{"compound": "Zn₄OS₃", "space_group": "P4̄3m", "method": "HSE06", "computed VBM–CBM gap [eV]": 2.3}
{"compound": "MgBe₂Se₃", "space_group": "Cc", "method": "HSE06", "computed minimum direct band gap [eV]": 3.85, "computed fundamental gap including spin–orbit effects [eV]": 3.43, "computed direct gap E_g,dir with spin-orbit coupling included [eV]": 3.84}
{"compound": "1L BiOCl on a TaSe₂ electrode", "method": "r²SCAN+rVV10", "work per unit area to rigidly separate the interface [J/m^2]": 0.228, "height of the monolayer above the substrate surface [Å]": 3.296, "contact work function [eV]": 5.593}
{"compound": "KCaTiCl6", "space_group": "C2/c", "method": "r²SCAN+U+rVV10", "saturation magnetization [T]": 0.046}
{"compound": "Sc2HfCu4Si4", "space_group": "Immm", "method": "r2SCAN", "principal EFG component V_zz at the Sc site [×10²¹ V/m²]": 1.30, "quadrupole asymmetry parameter for scandium": 0.07, "Sc quadrupolar coupling constant C_Q (absolute value) [MHz]": 6.92, "highest Sc NQR frequency [MHz]": 1.48, "principal EFG component V_zz at the Hf site [×10²¹ V/m²]": 9.22, "quadrupole asymmetry parameter for hafnium": 0.07}
{"compound": "BaLuCuFeO₅", "space_group": "P4mm", "method": "r²SCAN+U", "distance to the convex hull [meV/atom]": 5, "volumetric mass density [g/cc]": 7.43}
{"compound": "Y2Ag2Al3", "space_group": "C2/m", "method": "r2SCAN", "C11 [GPa]": 142, "C12 [GPa]": 60.9, "C13 [GPa]": 44.1, "C22 [GPa]": 148, "C23 [GPa]": 58.8, "C33 [GPa]": 154}
{"compound": "Na₃WO₄F", "space_group": "Pnma", "method": "r2SCAN", "average net Bader charge per Na atom [e]": 0.90, "average net Bader charge per W atom [e]": 2.91, "average net Bader charge per O atom [e]": -1.18, "average net Bader charge per F atom [e]": -0.89}
{"compound": "Zn₂Ga₈Sn", "space_group": "Cmmm", "method": "r2SCAN", "position of the reflectivity dip [nm]": 430, "dip reflectivity R_dip [%]": 74}
{"compound": "cubic Laves phase LuAl2", "space_group": "Fd-3m", "system": "(110) surface, ending in half a plane of Al over LuAl", "method": "r2SCAN", "vacuum work function [eV]": 4.1}
{"compound": "NdFeO3", "space_group": "Pnma", "method": "r²SCAN+U", "average on-site harmonic force constant for neodymium [N/m]": 203, "average on-site harmonic force constant for iron [N/m]": 250, "average on-site harmonic force constant for oxygen [N/m]": 168}
{"compound": "Li2HfZrPt2Ga2", "space_group": "P-4m2", "method": "r2SCAN", "distance to the convex hull [meV/atom]": 0.0, "cohesive energy per atom [eV atom⁻¹]": 4.94, "volumetric mass density [g/cc]": 10.85, "ΔE_f with SOC [eV atom⁻¹]": -0.908}
{"compound": "Co₂Fe₃P₆TeO₂₄", "space_group": "P1", "method": "HSE06", "largest magnitude of the magnetisation integrated over one Fe-centred atomic sphere [μB]": 4.06, "largest magnitude of the magnetisation integrated over one Co-centred atomic sphere [μB]": 2.69, "largest magnitude of the magnetisation integrated over one O-centred atomic sphere [μB]": 0.14, "largest magnitude of the magnetisation integrated over one Te-centred atomic sphere [μB]": 0.13}
{"compound": "MgCd4Se5", "space_group": "R3m", "system": "holes", "method": "r²SCAN + SOC", "thermopower S with 1e+18 carriers/cm³ at room temperature [μV/K]": 456, "thermopower S with 1e+19 carriers/cm³ at room temperature [μV/K]": 263, "thermopower S with 1e+20 carriers/cm³ at room temperature [μV/K]": 113, "thermopower S with 1e+21 carriers/cm³ at room temperature [μV/K]": 44}
{"compound": "Sc6Ir5Sn", "space_group": "Immm", "method": "r2SCAN", "free-carrier plasma frequency [eV]": 3.49, "RMS Fermi velocity [×10⁵ m/s]": 4.48, "ρ_0λ product [×10⁻¹⁶ Ω m²]": 19.6, "minimum plasma frequency [eV]": 3.22, "maximum Drude plasma frequency [eV]": 3.76, "ρλ product along the best axis [×10⁻¹⁶ Ω m²]": 15.7}
{"compound": "La₂BiO₅", "space_group": "C2", "method": "r2SCAN", "computed direct gap E_g,dir with spin-orbit coupling included [eV]": 1.62}
{"compound": "orthorhombic LaInO₃", "method": "r2SCAN", "electron DOS effective mass [m_e]": 0.48, "300 K effective density of conduction-band states N_C [cm^-3]": 8.3e+18, "gap to the next-higher conduction band [eV]": 1.67, "m_h [m_e]": 1.4, "hole DOS effective mass [m_e]": 1.8, "hole effective density of states (Nv) at room temperature [cm^-3]": 5.8e+19}
{"compound": "C₄H₆Cl₄Cu₄N₄", "space_group": "P2₁/c", "method": "r²SCAN+rVV10", "conduction-band effective mass [m_e]": 7.20}
{"compound": "AgAu₇Ga₃", "space_group": "C2/m", "method": "r2SCAN", "average net Bader charge per Ag atom [e]": 0.27, "average net Bader charge per Au atom [e]": -0.36, "average net Bader charge per Ga atom [e]": 0.75}
{"compound": "NaPb₂MnF₁₁", "space_group": "C2/m", "method": "HSE06", "computed minimum direct band gap [eV]": 1.46, "computed fundamental gap including spin–orbit effects [eV]": 1.46}
{"compound": "Mg₅Au₃Zn", "space_group": "P6₃/mcm", "method": "r2SCAN", "principal EFG component V_zz at the Zn site [×10²¹ V/m²]": -1.31, "quadrupole asymmetry parameter for zinc": 0.00, "Zn quadrupolar coupling constant C_Q (absolute value) [MHz]": 3.86, "highest Zn NQR frequency [MHz]": 1.16}
{"compound": "YInSeS", "space_group": "P6̄m2", "method": "r²SCAN+rVV10 and r²SCAN", "Fröhlich polaron constant α of conduction electrons": 1.61, "e⁻ polaron binding energy [meV]": 37, "electron effective mass including polaronic renormalisation [m_e]": 0.65, "hole Fröhlich parameter α_h": 1.27, "binding energy of the hole polaron [meV]": 29, "h⁺ polaron eff. mass [m_e]": 0.36}
{"compound": "Tl₂SiCl₆", "space_group": "Fm3̄m", "method": "N12", "Poisson's ratio ν_H in the Hill approximation": 0.382, "longitudinal wave velocity of the polycrystalline aggregate [km/s]": 1.827, "polycrystalline transverse sound velocity [km/s]": 0.799, "θ_D^el [K]": 90.69}
{"compound": "Mo₄Al₃Pt", "space_group": "Fmm2", "method": "LDA", "remark": "doubtful: it includes the strain energy of another functional's geometry", "E_form [eV atom⁻¹]": -0.2}